RbNaAu2Te2 (Pmma) by r2SCAN+rVV10 => unit cell volume 376.2 Å³, number of atoms in the cell 12